Calculated properties

AgSnO(PO4) in C2/c, No. 15, substitutional Sb impurity at the Sn site (SbSn) | hybrid DFT (HSE06) | transition level above valence band (+1/-1): 2.44 eV | transition level below conduction band (+1/-1): 0.76 eV
Ca2SiSe4 in Pnma, Ca vacancy, site 4c at 0.23 0.25 0.48 | r2SCAN+rVV10 with HSE06 band edges | transition level above valence band (-1/-2): 1.49 eV | transition level below conduction band (-1/-2): 1.96 eV
baddeleyite-type HfO2, interstitial Ti atom (Ti_i) | r2SCAN with HSE06 band edges | transition level above valence band (-1/-2): 5.32 eV | transition level below conduction band (-1/-2): 0.37 eV
AlTaO4 in Pbcn, Ta vacancy | hybrid DFT (HSE06) | transition level above valence band (-3/-4): 2.00 eV | transition level below conduction band (-3/-4): 2.96 eV | transition level above valence band (-4/-5): 2.06 eV | transition level below conduction band (-4/-5): 2.90 eV
SrSc2S4 in Pnma, No. 62, Sc vacancy (VSc), 4c lattice site at (0.06, 0.25, 0.39) in reduced coordinates | hybrid DFT (HSE06) | transition level above valence band (+3/+1): 0.15 eV | transition level below conduction band (+3/+1): 2.18 eV | transition level above valence band (+1/-1): 0.77 eV | transition level below conduction band (+1/-1): 1.57 eV | transition level above valence band (-1/-3): 1.15 eV | transition level below conduction band (-1/-3): 1.18 eV
α-quartz GeO2, O vacancy adjacent to a substitutional F impurity at the O site (VO–FO) | DFT (r2SCAN) | transition level above valence band (+1/-1): 3.20 eV
Ba5SnTe6 in C2/m, Sn on Ba's site, site 4g at 0 0.33 0 | hybrid DFT (HSE06) (remark: further charges may be stable) | transition level above valence band (+1/0): 0.35 eV | transition level below conduction band (+1/0): 1.95 eV
GaN, substitutional O impurity at the N site adjacent to a substitutional C impurity at the Ga site (ON–CGa) | DFT (r2SCAN) | transition level above valence band (+2/+1): 1.89 eV
YBi(PO4)2 in I-4m2, interstitial Bi | DD-RSH-CAM (remark: further charges may be stable) | transition level above valence band (+3/+2): 3.83 eV | transition level below conduction band (+3/+2): 3.83 eV | transition level above valence band (+2/+1): 4.08 eV | transition level below conduction band (+2/+1): 3.57 eV | transition level above valence band (+1/-1): 4.83 eV | transition level below conduction band (+1/-1): 2.83 eV
marcasite-type RuSb2, substitutional Ge impurity at the Sb site (GeSb) | hybrid DFT (HSE06) (remark: further charges may be stable) | transition level above valence band (+1/-1): 0.15 eV | transition level below conduction band (+1/-1): 0.34 eV
MgSeO3 in Pnma, O vacancy, site 8d at 0.18 0.08 0.36 | r2SCAN with HSE06 band edges (remark: further charges may be stable) | transition level above valence band (+2/+1): 1.33 eV | transition level below conduction band (+2/+1): 4.29 eV | transition level above valence band (+1/0): 1.99 eV | transition level below conduction band (+1/0): 3.62 eV
InGaZnO4 in P2/m, No. 10, Zn vacancy adjacent to a substitutional N impurity at the O site (VZn–NO), atomically ordered alloy | PBE0 (remark: the host may rearrange around N_O–v_Zn(+5); N_O–v_Zn(+5) may not be converged; N_O–v_Zn(+3) can rearrange into a lower defect; the host may rearrange around N_O–v_Zn(+3); N_O–v_Zn can rearrange into a lower defect) | transition level above valence band (+5/+3): 0.85 eV
Sr3Al2As4 in C2/c, No. 15, As antisite on the Al site (AsAl) | DD-RSH-CAM (remark: further charges may be stable) | transition level above valence band (+2/+1): 0.34 eV | transition level below conduction band (+2/+1): 1.57 eV | transition level above valence band (+1/0): 0.51 eV | transition level below conduction band (+1/0): 1.40 eV | transition level above valence band (0/-2): 1.43 eV | transition level below conduction band (0/-2): 0.48 eV
IrAs3 in Im-3, Si on As's site | r2SCAN with HSE06 band edges | transition level above valence band (0/-1): 0.00 eV | transition level below conduction band (0/-1): 0.75 eV
4H-SiC, substitutional Be impurity at the C site (BeC), at (0, 0, 0.19), Wyckoff 2a | r2SCAN with HSE06 band edges (remark: further charges may be stable) | transition level above valence band (+4/+3): 0.76 eV | transition level below conduction band (+4/+3): 2.38 eV | transition level above valence band (+3/+2): 1.00 eV | transition level above valence band (+2/0): 1.11 eV | transition level below conduction band (+2/0): 2.03 eV | transition level above valence band (0/-1): 1.82 eV [measured: SiC (6H, P63mc): defect level above the valence band = 0.4 eV (for Be, acceptor, first level, thermal ionisation)]
Ba2CaF6 in Immm, No. 71, substitutional Nd impurity at the Ca site (NdCa) | r2SCAN with HSE06 band edges (remark: further charges may be stable; 4f levels left out) | transition level above valence band (+1/0): 7.68 eV | transition level below conduction band (+1/0): 0.98 eV | transition level above valence band (0/-1): 8.36 eV | transition level below conduction band (0/-1): 0.30 eV